Computed values

LaMgRh2Ga2 in P-3m1 | r²SCAN | occupation n_4s per Ga atom 1.2 | centroid of the occupied Ga 4s PDOS (EF = 0) -6.76 eV | occupation n_4p per Ga atom 2.2 | centroid of the occupied Ga 4p PDOS (EF = 0) -2.75 eV
triclinic C4H6CdClN2O4P in #2 | r2SCAN+rVV10 | occupation n_3p per Cl atom 5.7 | occupied Cl 3p band center relative to the valence band maximum -1.06 eV